DFT results

Crystal	Symmetry	Functional	Result
anatase TiO2	I41/amd	DFT (PBEsol)	unit cell volume 135.7 Å³; number of atoms in the cell 12
magnesium vanadium oxide MgV3O7	Pmmn	r²SCAN+U	unit cell volume (22 atoms) 263.3 Å³; volume per atom 11.97 Å³
intermetallic TiV4Mo3	P4/mmm	DFT (PBEsol)	unit cell volume (8 atoms) 112.8 Å³; volume per atom 14.10 Å³
TlMn3Al7SnTe16	P1	HSE06 hybrid DFT	unit cell volume 936.9 Å³; number of formula units Z 1; volume per atom 33.46 Å³
Na2TiGeO5	P4/nmm	HSE06 hybrid DFT	unit cell volume 228.2 Å³; number of formula units Z 2
intermetallic Sr2Cu12Zn5	R-3m	r2SCAN meta-GGA	unit cell volume (hexagonal axes, 57 atoms) 840.8 Å³
rubidium sodium cadmium telluride RbNaCdTe2	I-4m2	DFT (PBEsol)	unit cell volume (Z = 2) 336.1 Å³; volume per atom 33.61 Å³
BiSn3Se6	P21/m	r²SCAN+rVV10	unit cell volume 550.2 Å³; number of formula units Z 2
lithium zirconium sulfide Li4ZrS4	I-42m	PET-OMAD-S (machine-learned potential)	unit cell volume (Z = 2) 385.2 Å³
calcium mercury oxide Ca3HgO4	P4/mmm	DFT (PBEsol)	unit cell volume (Z = 1) 109.6 Å³
Mg7Ag13	P2/m	r2SCAN meta-GGA	unit cell volume (20 atoms) 357.4 Å³; volume per atom 17.87 Å³
MgY2Ag	Fm-3m	AM05	unit cell volume (Z = 4) 395.3 Å³
barium indium bismuth antimonide BaIn2BiSb	P-3m1	r²SCAN+rVV10	unit cell volume (Z = 2) 363.4 Å³
Si2SeS3	C2	DFT (PBE)	unit cell volume (12 atoms) 290.7 Å³
intermetallic Ca6Ni3Pd2Rh	Immm	DFT (PBEsol)	unit cell volume (24 atoms) 471.3 Å³
Gd3Ag3Si2Ge	P-62m	r2SCAN meta-GGA	unit cell volume (9 atoms) 186.3 Å³